tetragonal dysprosium silver telluride DyAgTe2 [P-421m, #113], electron carriers by HSE -> thermopower S with 1e+18 carriers/cm³ at 300 K -469 uV/K, thermopower S with 1e+19 carriers/cm³ at 300 K -278 uV/K, thermopower S with 1e+20 carriers/cm³ at 300 K -130 uV/K, thermopower S with 1e+21 carriers/cm³ at 300 K -49 uV/K
tetragonal zinc tin sulfide Zn2SnS4 [I-42m, #121], positive charge carriers (holes) by HSE06+SOC -> thermopower S with 1e+18 carriers/cm³ at 300 K 594 uV/K, thermopower S with 1e+19 carriers/cm³ at 300 K 399 uV/K, thermopower S with 1e+20 carriers/cm³ at 300 K 218 uV/K, thermopower S with 1e+21 carriers/cm³ at 300 K 83 uV/K